Simulation summary

According to PET-OMat, BaU2O7 (space group I41/amd, No. 141) has a rise of pressure for each kelvin at fixed volume and 300 K by a learned potential of 2.76 MPa/K.